Calculated properties

With the study of adsorption in BEEF-vdW (on RPBE's structures), we obtain for delta-Pd2Al3(01-11) (P-3m1) (slab: large) a BEEF-vdW ensemble uncertainty in the H adsorption energy of 0.09 eV, a BEEF-vdW ensemble spread in ΔE_ads(CO) of 0.11 eV and a BEEF-vdW ensemble uncertainty in the adsorption energy difference between H and CO of 0.06 eV.